* orthorhombic intermetallic ScHf₃Ir₂ (space group Pmc2₁, no. 26): DFT (r2SCAN) L* (CIELAB colour) 74, a* coordinate in CIELAB color space 0.00, CIELAB b* 5, chroma C* 5
* orthorhombic titanium iron boride (Ti₃FeB₇) (space group Cmcm, no. 63): DFT (r2SCAN) L* (CIELAB colour) 77, a* coordinate in CIELAB color space -1, CIELAB b* 2, chroma C* 2